Computed values

r2SCAN gives hexagonal ZrRhAl (P-62m) a modulus of elasticity in shear of 52.3 GPa, a tensile modulus of 142 GPa, a transverse contraction ratio of 0.35, a density of 7.14 g/cm³, a bulk modulus B of 159 GPa and an A_U of 1.3.
r2SCAN+rVV10 shifted to the HSE06 gap predicts that orthorhombic VOCl3 (Pnma) has a direct absorption onset at α = 1 μm⁻¹ of 3.93 eV, a calculated absorption threshold measured from the band-gap energy of 0.05 eV, a direct absorption onset at α = 10 μm⁻¹ of 4.10 eV, an optical absorption coefficient for vertical transitions at a wavelength of 589 nm of 0.00 per μm and an ideal PCE at 0.5 μm absorber thickness (direct transitions only) of 0.1 %.
r2SCAN gives orthorhombic Ca3InP3 (Pnma) a Fröhlich coupling constant α for electrons of 0.926, a polaron binding energy for electrons of 31 meV, an electron effective mass including polaronic renormalisation of 0.43 m_0, a hole Fröhlich parameter α_h of 0.998, a hole polaron binding energy of 34 meV and a m_pol (holes) of 0.55 m_0.
r2SCAN gives Mo2N on AlN(000-1) an interfacial energy γ of 1.77 J m⁻².
r2SCAN+rVV10 gives the (111) surface of cubic CsGeBr3 (Pm-3m) (ending in half a plane of Ge over CsBr3, from the bulk band edges) a VBM depth below vacuum of 4.04 eV.
r2SCAN predicts that xenotime-type scandium orthophosphate (at 600 K) has an intragrain lattice thermal conductivity along a for a grain size of 100 nm of 5.7 W m⁻¹ K⁻¹, a b-axis lattice thermal conductivity of a single 100 nm grain of 5.7 W m⁻¹ K⁻¹ and an intragranular κ_lat along the c axis (grain size 100 nm) of 9.2 W m⁻¹ K⁻¹.
r2SCAN gives La12Ni6Ag (Im-3) a modulus of elasticity in shear of 11.8 GPa, a tensile modulus of 32.0 GPa, a transverse contraction ratio of 0.36, a density of 6.76 g/cm³, a bulk modulus B of 37.7 GPa and an A_U of 0.17.
r2SCAN predicts that orthorhombic Tm3Pt2Ga9 (Immm) has a L* of 80, a CIELAB a* of 0.00, a CIE 1976 b* coordinate of 0.00 and a C* of 1.
r2SCAN gives monoclinic Ti4W2Ge3C3 (C2/c) a ρ × λ (worst axis) of 34.4 ×10⁻¹⁶ Ω m².
r2SCAN predicts that a (210)-oriented orthorhombic BeGeN2 surface (Pna2_1) has a surface formation energy of 2.29 J m⁻².
Boltzmann equation in r2SCAN+rVV10 predicts that cubic Cs7NaPb8 (Pa-3) (temperature: 300) has a mean phonon thermal conductivity κ_ph at 300 K calculated using r2SCAN with van der Waals corrections of 0.14 W m⁻¹ K⁻¹, a 300 K lattice thermal conductivity (LTC) in the lowest-κ direction from r2SCAN Boltzmann transport calculations of 0.14 W m⁻¹ K⁻¹, a κ_ph anisotropy ratio (max/min, 300 K, r2SCAN-BTE) of 1.00, a mean ratio of phonon line width to phonon frequency at 300 K (DFT-BTE, r2SCAN) of 5.88 % and a fraction of the phonon thermal conductivity carried by interband tunneling at 300 K (r2SCAN BTE) of 45.40 %.
r2SCAN+rVV10 gives the AuZn(110)/Pt2Ge(10-10) interface a work of separation of 2.76 J m⁻², a smallest cross-interface atomic separation of 2.51 angstrom and a ΔΦ (AuZn relative to Pt2Ge) of -0.276 eV.
r2SCAN+SOC gives orthorhombic HgZnSe2 (Pna2_1) a valence-band split-off energy of 0.31 eV, a SOC-induced valence-band spin splitting of 0.00 meV, a conduction-band spin splitting of 0.00 meV and a SOC-induced spin-splitting parameter α (conduction band) of 0.25 eV Å.
r2SCAN predicts that monoclinic La3AuSn3 (C2/m) has a ρ × λ (worst axis) of 73.3 ×10⁻¹⁶ Ω m².
r2SCAN gives hexagonal Zr3Ti3NiSb2 (P-62m) an atomic volume of 19.5 Å³/atom.
r2SCAN gives CaPd6In6 (Immm) an intensity reflection coefficient at 450 nm of 52 %, an intensity reflection coefficient at 550 nm of 64 %, an intensity reflection coefficient at 633 nm of 65 % and an intensity reflection coefficient at 650 nm of 64 %.